DFT results

gallium antimonide (110) on a hafnium silicate (100) substrate
functional: r2SCAN+rVV10
work of separation W_sep: 0.686 J m-2
shortest interatomic distance across the interface: 2.06 angstrom
dipole-induced potential shift at the interface: 0.00812 eV

Ca4 P2 Te1 in I-42d
functional: r2SCAN+rVV10
electric field gradient V_zz at Te: 6.92 ×10²¹ V/m²
EFG asymmetry parameter η at the Te site: 0.00